CrRh2Te4 [C2/m]; r²SCAN; unit cell volume (Z = 2): 326.9 Å³
LaMg2Bi2 [P-3m1]; r²SCAN; unit cell volume: 154.8 Å³; number of atoms in the cell: 5; volume per atom: 30.95 Å³
B₄Sb₃As [P4̄3m]; PET-MAD-S 1.6 (machine-learned potential); unit cell volume (Z = 1): 135.1 Å³; volume per atom: 16.89 Å³
Cu₂Al₃Mo [Imm2]; EAM (force field) (remark: doubtful: it relaxed to a cell whose proportions differ from the given one's by over 8%); unit cell volume (12 atoms): 188.0 Å³
α-Ga₂O₃ [R3̄c]; GGA-PBEsol; unit cell volume (hexagonal axes): 291.2 Å³; number of formula units Z: 6
CrB-type ScSi; r²SCAN; unit cell volume: 144.6 Å³; number of atoms in the cell: 8; volume per atom: 18.07 Å³
InCuSrSe₃ [P2₁/m]; HSE; unit cell volume (Z = 2): 295.7 Å³
Al₄BAs₄Sb [R3m]; r²SCAN; unit cell volume (hexagonal axes): 671.4 Å³; number of atoms in the cell: 30; volume per atom: 22.38 Å³
SnPb₂SSe₂ [P3̄m1]; LDA; unit cell volume (6 atoms): 155.6 Å³
HgAg₂SiSTe₃ [Cm]; GGA-PBEsol; unit cell volume: 449.6 Å³; number of atoms in the cell: 16
orthorhombic BaBr₂ [Pnma]; HSE06+D3; unit cell volume (12 atoms): 392.6 Å³; volume per atom: 32.72 Å³
Pb2MgReO6 [Fm-3m]; PET-OMat-S (machine-learned potential); unit cell volume (40 atoms): 519.3 Å³; volume per atom: 12.98 Å³
Mg₄CaBaSb₄ [Cmmm]; GGA-PBEsol; unit cell volume: 572.2 Å³; number of atoms in the cell: 20; volume per atom: 28.61 Å³
LaGdCoAlO6 [P-1]; r2SCAN+U; unit cell volume (20 atoms): 214.4 Å³
altaite (PbTe); GFN1-xTB (tight binding); unit cell volume: 241.6 Å³; number of atoms in the cell: 8
AlAuNb₄C₂ [P6̄m2]; r²SCAN; unit cell volume (8 atoms): 118.4 Å³
rock-salt MgSe [Fm3̄m]; MACE-MPA-0+D3(BJ) (machine-learned potential); unit cell volume (Z = 4): 159.1 Å³
Bi₂Na₃Cs₃ [P3m1]; GGA-PBEsol; unit cell volume: 349.6 Å³; number of formula units Z: 1
Sr2Pd2In [C2/c]; GGA-PBEsol; unit cell volume (20 atoms): 497.0 Å³; volume per atom: 24.85 Å³
defect chalcopyrite CdAl2S4 [I-4]; WC; unit cell volume (14 atoms): 310.6 Å³
PdCrCl6 [P2/c]; r2SCAN+U+rVV10; unit cell volume (16 atoms): 362.9 Å³
In₉Co₄Y₁₁ [Cmmm]; GGA-PBE; unit cell volume: 1139 Å³; number of formula units Z: 2; volume per atom: 23.73 Å³
LaSbO [C2/m]; r²SCAN; unit cell volume (Z = 4): 285.7 Å³
Hf₃GaInN₃SeCl [P3̄]; r2SCAN+rVV10; unit cell volume: 1047 Å³; number of formula units Z: 6